DFT results

With DFT (r2SCAN), we obtain for monoclinic Sc₆C₂Se₃S (C2/m) an imaginary dielectric function ε_2 (interband only) at 3 eV of 7.7 and an imaginary dielectric function ε_2 (interband only) at 5 eV of 10.